Simulation summary

CoAg2SnSe4 in I-4 was studied in r2SCAN (remark: not the ground state), where its volume of the unit cell equals 413.9 Å³ and its number of atoms in the cell equals 16.
Pd3Cu3Sn2 in P-6m2 was studied in MACE-MPA-0 (machine-learned potential), where its volume of the unit cell (8 atoms) equals 125.2 Å³.
NiAs-type barium oxide in P6_3/mmc was studied in SevenNet-l3i5 (machine-learned potential), where its volume of the unit cell (Z = 2) equals 86.09 Å³.
Within r²SCAN+rVV10, NaBa4Bi3O in I4/mcm is found to have a volume of the unit cell (36 atoms) of 1299 Å³.